Computed values

r2SCAN run on tetragonal Ag2Y5Sb (space group I4/mcm, no. 140) finished: spectral extent of optical hyperbolicity = 0.00 eV, absorptive part ε2 of the interband dielectric function averaged from 800 to 2500 nm = 37
r2SCAN + SOC run on Sr2InGaS5 (space group Cmc21), electrons finished: thermoelectric power at 300 K and a carrier density of 1e+18 cm⁻³ = -442 μV/K, thermoelectric power at 300 K and a carrier density of 1e+19 cm⁻³ = -250 μV/K, thermoelectric power at 300 K and a carrier density of 1e+20 cm⁻³ = -98 μV/K, thermoelectric power at 300 K and a carrier density of 1e+21 cm⁻³ = -32 μV/K
HSE06 run on tetragonal TiSrO3, O vacancy hopping, charge state +2 (remark: not checked against measurements) finished: migration energy for a nearest-neighbour jump of 2.77 Å = 0.46 eV
PBEsol run on K2NaIrH6 (space group Fm-3m), -1.6% biaxial strain in the (110) plane finished: static relative permittivity = 8.2
r2SCAN+rVV10 run on HgBeTe2 (space group Cm), at 300 K finished: third-order anharmonic force in classically sampled thermal configurations as a percent of the harmonic force = 22, % of heat-carrying phonon scattering from 4ph processes = 22, wave-like tunneling share of κL in percent = 5
r2SCAN+rVV10 run on P21/c La2Si2O7(011) on a F-43m GaAs(110) substrate finished: separation work = 0.614 J m-2, minimum distance across the interface d_min = 1.98 Å, interfacial dipole = -1.19 eV
r2SCAN run on tetragonal GaMoNbTi (space group P4mm, no. 99) finished: real part of the relative permittivity at 633 nm = 8.8, imaginary part of the dielectric function at 633 nm = 32
r2SCAN+rVV10 run on monoclinic TiY2K2S6 (space group C2/m, no. 12) finished: E_above_hull = 48 meV per atom, energy of cohesion = 5.05 eV/atom, density = 2.92 g/cc